First-principles data

According to r2SCAN with HSE06 band edges, a Co substitutional on Mg in layered hexagonal MoMgN₂ has an ε(0/−) − Ev of 0.65 eV and an Ec − ε(0/−) of 0.59 eV.

At the r²SCAN level, Au₂ZrSc in P4/mmm shows an average atomic basin volume of scandium from Bader analysis of 10.4 Å^3, an average atomic basin volume of zirconium from Bader analysis of 15.6 Å^3 and an average atomic basin volume of gold from Bader analysis of 26.2 Å^3.